Calculated properties

Calculations on BaRuF₆ (barium ruthenium fluoride) in R3̄m, no. 166 with r2SCAN yield a unit cell volume (hexagonal axes, 24 atoms) of 350.1 Å³. Calculations on FeCo₇ intermetallic in Cmm2, no. 35 with MACE-MPA-0 (machine-learned potential) yield a unit cell volume (16 atoms) of 176.5 Å³ and a volume per atom of 11.03 Å³. Calculations on Ba3 Br4 Mg2 S4 Sr1 in Amm2, no. 38 with PBEsol yield a unit cell volume of 779.0 Å³ and a number of formula units Z of 2. With r2SCAN, we obtain for Ir1 P1 S1 in Pca2₁, no. 29 a unit cell volume (Z = 4) of 182.3 Å³. With r2SCANh, we obtain for bromargyrite (silver bromide) a unit cell volume of 194.2 Å³, a number of formula units Z of 4 and a volume per atom of 24.28 Å³. With r2SCAN, we obtain for TaNiZn intermetallic in P6̄2m, no. 189 a unit cell volume (9 atoms) of 123.1 Å³ and a volume per atom of 13.68 Å³. Calculations on Ga2 S1 Se1 in P2₁/m, no. 11 with MACE-MPA-0+D3(BJ) (machine-learned potential) yield a unit cell volume of 189.4 Å³ and a number of formula units Z of 2. With PBEsol, we obtain for CdSn intermetallic in Pm3̄m, no. 221 a unit cell volume of 48.79 Å³ and a number of formula units Z of 1. With r2SCAN, we obtain for Pa₂FeB₁₀ (protactinium iron boride) in Pbam, no. 55 a unit cell volume (Z = 2) of 249.9 Å³ and a volume per atom of 9.610 Å³. With PBE, we obtain for aluminum metaborate in C222₁, no. 20 a unit cell volume (Z = 4) of 547.2 Å³. With PBE, we obtain for CsRbI₈ (cesium rubidium iodide) in Pc, no. 7 a unit cell volume of 1040 Å³, a number of formula units Z of 2 and a volume per atom of 51.99 Å³. With PET-MAD-S 1.6 (machine-learned potential), we obtain for Mg3Zn2Sn in P4/mmm a unit cell volume of 116.5 Å³ and a number of formula units Z of 1. With rev-vdW-DF2, we obtain for B2 ScAl in Pm-3m a unit cell volume (2 atoms) of 38.17 Å³. Calculations on ReMoO₆ (rhenium molybdenum oxide) in P4/mmm, no. 123 with r2SCAN yield a unit cell volume of 107.9 Å³, a number of formula units Z of 1 and a volume per atom of 13.49 Å³. Calculations on As1 Ba2 Ga1 Te5 in Pnma, no. 62 with r2SCAN+rVV10 yield a unit cell volume (36 atoms) of 1257 Å³. Calculations on Ti₄AlSn intermetallic in C2/m, no. 12 with r2SCAN yield a unit cell volume of 209.3 Å³ and a number of formula units Z of 2. With LDA, we obtain for AgZrRuRh intermetallic in F4̄3m, no. 216 a unit cell volume of 248.1 Å³ and a number of formula units Z of 4. With r2SCAN, we obtain for RbCdSbBr3Cl3 in P1 a unit cell volume of 318.0 Å³ and a number of formula units Z of 1. With OFR2, we obtain for NbW intermetallic in Cmmm, no. 65 a unit cell volume (Z = 2) of 66.07 Å³ and a volume per atom of 16.52 Å³. With mBEEF, we obtain for CsLiCu₂Br₄ (cesium lithium copper bromide) in I222, no. 23 a unit cell volume of 551.0 Å³ and a number of formula units Z of 2. Calculations on Al3 As1 P2 in I4̄m2, no. 119 with WC yield a unit cell volume (12 atoms) of 255.3 Å³ and a volume per atom of 21.27 Å³. Calculations on BaSrNCl in R3m with HSE06 yield a unit cell volume (hexagonal axes, 12 atoms) of 303.2 Å³ and a volume per atom of 25.27 Å³. With PET-MAD-S 1.6 (machine-learned potential), we obtain for Cd1 Cu2 Se2 Si1 Te2 in P1, no. 1 a unit cell volume of 200.8 Å³, a number of atoms in the cell of 8 and a volume per atom of 25.10 Å³. Calculations on Al2 In1 Po4 Tl1 in I422, no. 97 with rMS-RPBEl yield a unit cell volume of 528.8 Å³ and a number of formula units Z of 2.